formula & system & theory & remark & result \\
\hline
hexagonal GaN & As_{N}–N_{i} complex & HSE06 hybrid DFT & As_N–N_i(-1) is lower with its parts further apart & total magnetic moment in charge state -1 0 μB \\
monoclinic ZrO2 & Ti_{Zr}–F_{i} complex & HSE06 hybrid DFT & the host may rearrange around Ti_Zr–F_i(0); Ti_Zr–F_i can rearrange into a lower defect & total magnetic moment in charge state 0 1 μB \\